First-principles data

## Ac3SbN2 (space group Cmcm)
r²SCAN+rVV10 results
5p orbital population per Sb atom (occupied states): 3.8
VBM-referenced center of mass of the occupied Sb 5p partial DOS: -0.89 eV
2p orbital population per N atom (occupied states): 3.7
VBM-referenced center of mass of the occupied N 2p partial DOS: -1.65 eV

## Ni9BaAs5 (space group P6_3/mmc)
DFT-r2SCAN results
4p orbital population per As atom (occupied states): 3.9
As 4p-band center vs. EF (occupied states): -4.73 eV

## TlSO3Cl (space group R-3m)
DFT-r2SCAN results
3p orbital population per Cl atom (occupied states): 5.3
VBM-referenced center of mass of the occupied Cl 3p partial DOS: -1.37 eV
2p orbital population per O atom (occupied states): 4.8
VBM-referenced center of mass of the occupied O 2p partial DOS: -2.59 eV

## orthorhombic Al6Mn
DFT-r2SCAN results
3d orbital population per Mn atom (occupied states): 6.2
Mn 3d-band center vs. EF (occupied states): -1.87 eV
3p orbital population per Al atom (occupied states): 2.1
Al 3p-band center vs. EF (occupied states): -4.22 eV

## RuFe5V6 (space group Immm)
DFT-r2SCAN results
3d orbital population per V atom (occupied states): 3.9
V 3d-band center vs. EF (occupied states): -2.36 eV
3d orbital population per Fe atom (occupied states): 6.7
Fe 3d-band center vs. EF (occupied states): -2.93 eV
4d orbital population per Ru atom (occupied states): 7.3
Ru 4d-band center vs. EF (occupied states): -3.63 eV

## Sc10Ga3Ge3 (space group P-62m)
DFT-r2SCAN results
3d orbital population per Sc atom (occupied states): 1.8
Sc 3d-band center vs. EF (occupied states): -1.38 eV
4s orbital population per Ga atom (occupied states): 1.3
Ga 4s-band center vs. EF (occupied states): -6.15 eV
4p orbital population per Ga atom (occupied states): 2.8
Ga 4p-band center vs. EF (occupied states): -1.57 eV

## CeMgGa (space group P-62m)
DFT-r2SCAN results
4p orbital population per Ga atom (occupied states): 2.8
Ga 4p-band center vs. EF (occupied states): -1.57 eV

## AlGa4Ag (space group C2/c)
DFT-r2SCAN results
3p orbital population per Al atom (occupied states): 1.9
Al 3p-band center vs. EF (occupied states): -4.18 eV

## ZnLa2S4 (space group Pnma)
r²SCAN+rVV10 results
5d orbital population per La atom (occupied states): 1.7
4f orbital population per La atom (occupied states): 0.2
VBM-referenced center of mass of the occupied La 4f partial DOS: -0.80 eV
3d orbital population per Zn atom (occupied states): 10
VBM-referenced center of mass of the occupied Zn 3d partial DOS: -5.58 eV
3p orbital population per S atom (occupied states): 4.9

## AlGaZn2Sr (space group Imm2)
DFT-r2SCAN results
3p orbital population per Al atom (occupied states): 2.8
Al 3p-band center vs. EF (occupied states): -2.90 eV

## Ag2AuZn7 (space group Cm)
DFT-r2SCAN results
4d orbital population per Ag atom (occupied states): 9.9
Ag 4d-band center vs. EF (occupied states): -5.36 eV
5d orbital population per Au atom (occupied states): 9.8
Au 5d-band center vs. EF (occupied states): -5.16 eV
3d orbital population per Zn atom (occupied states): 10
Zn 3d-band center vs. EF (occupied states): -7.80 eV

## AlCu2Pt5 (space group Pbam)
DFT-r2SCAN results
5d orbital population per Pt atom (occupied states): 9.1
Pt 5d-band center vs. EF (occupied states): -3.36 eV
3d orbital population per Cu atom (occupied states): 9.7
Cu 3d-band center vs. EF (occupied states): -2.50 eV
3p orbital population per Al atom (occupied states): 2.2
Al 3p-band center vs. EF (occupied states): -4.81 eV